Simulation summary

Within DFT-PBE, CuGaSn2O6 (R3) is found to have a unit cell volume (hexagonal axes, 30 atoms) of 355.9 Å³.
cubic ScNbTcIn (F-43m) was studied in DFT-r2SCAN, where its unit cell volume (Z = 4) equals 292.2 Å³ and its volume per atom equals 18.26 Å³.
orthorhombic BaCaMg2Zn2 (Amm2) was studied in DFT-PBE, where its unit cell volume equals 638.6 Å³ and its number of formula units Z equals 4.
Within DFT-r2SCAN, HgZn4SeTe4 (Cm) is found to have a unit cell volume (20 atoms) of 570.4 Å³.
Within DFT-r2SCAN, triclinic LiNi9O10 (P-1) is found to have a unit cell volume of 177.4 Å³ and a number of atoms in the cell of 20.
Within DFT-PBE, trigonal LaYO3 (P3m1) is found to have a unit cell volume of 76.72 Å³ and a number of formula units Z of 1.
Within DFT-r2SCAN, tetragonal K2BiPaO6 (P4/mmm) is found to have a unit cell volume of 155.3 Å³ and a number of formula units Z of 1.
Within DFT-PBEsol, cubic ScZn3 (Fm-3m) is found to have a unit cell volume (16 atoms) of 245.2 Å³.
tetragonal TiIr2Ga (I4/mmm) was studied in r2SCAN+SOC, where its unit cell volume equals 114.5 Å³, its number of formula units Z equals 2 and its volume per atom equals 14.31 Å³.
tetragonal Cu2InGaSe4 (I-42m) was studied in N12, where its unit cell volume equals 366.9 Å³ and its number of formula units Z equals 2.
tetragonal TaAg (P4/nmm) was studied in BLYP, where its unit cell volume equals 76.42 Å³ and its number of formula units Z equals 2.
Within DFT-r2SCAN, trigonal Ta2Ni7Ga3 (P-3m1) is found to have a unit cell volume of 149.2 Å³ and a number of atoms in the cell of 12.